r2SCAN meta-GGA gives Cu2CdGeSe4 [Aem2, no. 39] a unit-cell volume (Z = 4) of 742.8 Å³.
r2SCAN+rVV10 gives ScAl4Bi4 [P2/m] a conventional cell volume (Z = 8) of 1846 Å³.
optB86b-vdW gives ZrSe3 [P21/m, no. 11] a unit cell volume (Z = 2) of 190.6 Å³ and a volume per atom of 23.83 Å³.
MACE-MPA-0 (machine-learned potential) predicts that La2CoIr3 [R-3m, no. 166] has a unit cell volume (hexagonal axes) of 336.6 Å³, a number of atoms in the cell of 18 and a volume per atom of 18.70 Å³.
r2SCAN meta-GGA predicts that TaRh3Si [Cmmm, no. 65] has a cell volume V (Z = 4) of 281.8 Å³ and a volume per atom of 14.09 Å³.
DFT (PBEsol) gives La3AuS6 [P-1, no. 2] a volume of the unit cell of 248.0 Å³ and a number of formula units Z of 1.
r2SCAN meta-GGA predicts that SrCa2PbTeSe3 [Pm] has a conventional cell volume of 238.5 Å³ and a number of formula units Z of 1.
r2SCAN meta-GGA gives Cs2UPoO6 [Fm-3m] a unit cell volume (Z = 4) of 679.2 Å³.
DFT (PBE) gives HfGe3Si2N8 [Pm, no. 6] a unit cell volume of 177.9 Å³, a number of formula units Z of 1 and a volume per atom of 12.71 Å³.
r2SCAN meta-GGA gives PdAg4Sn [C2/m, no. 12] a cell volume (Z = 2) of 212.1 Å³.
r2SCAN meta-GGA predicts that CdSnO2 [I4mm] has a unit-cell volume (Z = 2) of 144.0 Å³.
r2SCAN meta-GGA predicts that K3LiCr2O8 [P-3m1] has a unit cell volume of 205.1 Å³ and a number of atoms in the cell of 14.
MACE-MPA-0 (machine-learned potential) predicts that Ba2SiSe2S2 [P21/m] has a unit cell volume (Z = 2) of 415.9 Å³ and a volume per atom of 29.71 Å³.
rigid-ion Morse (force field) predicts that Sn3GeO8 [Cmmm] has a cell volume of 270.7 Å³ and a number of atoms in the cell of 24.
PET-OMat-S (machine-learned potential) predicts that CdSnN2 [I-42d] has a unit cell volume of 258.0 Å³ and a number of atoms in the cell of 16.
r2SCAN+D3(BJ) predicts that CsAgOsO4 [I-4, no. 82] has a unit cell volume (14 atoms) of 312.4 Å³.
r2SCAN meta-GGA gives In2Sn [C2/m, no. 12] a volume of the unit cell (12 atoms) of 328.1 Å³.
r2SCAN+SOC gives Ba2Au3 [R-3m, no. 166] a cell volume (hexagonal axes, 15 atoms) of 477.4 Å³.
HISS predicts that HfPo [P63/mmc, no. 194] has a conventional cell volume of 101.5 Å³ and a number of formula units Z of 2.
r2SCAN meta-GGA predicts that Cd4As2Br3 [Pa-3, no. 205] has a volume of the unit cell of 2070 Å³ and a number of formula units Z of 8.
rev-vdW-DF2 gives AlSbI [P-3m1, no. 164] a unit-cell volume of 217.2 Å³, a number of atoms in the cell of 6 and a volume per atom of 36.20 Å³.
PET-OMAD-S (machine-learned potential) gives Sn3C3Si2 [P3m1, no. 156] (remark: doubtful: it relaxed to a cell whose proportions differ from the given one's by over 8%) a unit cell volume (8 atoms) of 131.3 Å³.
HISS gives Zr3Pd4As4 [I-42m, no. 121] a unit cell volume of 438.0 Å³, a number of formula units Z of 2 and a volume per atom of 19.91 Å³.
RPBE predicts that Mo has a volume of the conventional unit cell (2 atoms) of 31.92 Å³.